First-principles data

Gd4LuSc3O12 in P-1, No. 2 was studied in PBE (remark: other calculations of this phase find no net moment), where its magnetic moment equals 28.0 μB per formula unit.